SrAu2 in Imma, #74
functional: r2SCAN
heat capacity C_v at 50 K: 48.0 J/(mol K)
heat capacity C_v at 100 K: 65.7 J/(mol K)
heat capacity C_v at 200 K: 72.3 J/(mol K)
heat capacity C_v at 298 K: 73.8 J/(mol K)
heat capacity C_v at 600 K: 74.7 J/(mol K)
heat capacity C_v at 1000 K: 74.7 J/(mol K)

AgFe2GaTe4 in I-42m
functional: r²SCAN+rVV10
heat capacity C_v at 50 K: 87.2 J/(mol K)
heat capacity C_v at 100 K: 147.2 J/(mol K)
heat capacity C_v at 200 K: 183.2 J/(mol K)
heat capacity C_v at 298 K: 192.0 J/(mol K)
heat capacity C_v at 600 K: 197.6 J/(mol K)
heat capacity C_v at 1000 K: 199.2 J/(mol K)